## SrLaO4 (space group Cm)
SevenNet-l3i5 (machine-learned potential) results
unit cell volume (12 atoms): 200.8 Å³

## GeO2 (space group P6422)
PBE+D3(BJ) results
unit cell volume (Z = 3): 149.6 Å³
volume per atom: 16.63 Å³

## HfIn2O5 (space group P-3m1)
r²SCAN results
unit cell volume (8 atoms): 107.2 Å³

## ReYB2 (space group Pnma)
r²SCAN results
unit cell volume: 202.1 Å³
number of formula units Z: 4

## Hf2Na2As2O (space group I4/mmm)
r²SCAN results
unit cell volume: 283.1 Å³
number of formula units Z: 2

## Lu2O3 (space group Cmcm)
PBEsol results
unit cell volume (20 atoms): 248.8 Å³

## AgPt5Si (space group P4/mmm)
optB88-vdW results
unit cell volume (Z = 1): 113.1 Å³
volume per atom: 16.15 Å³

## LaCoPt2Al2 (space group Cccm)
PET-OMat-S (machine-learned potential) results
unit cell volume (Z = 4): 420.3 Å³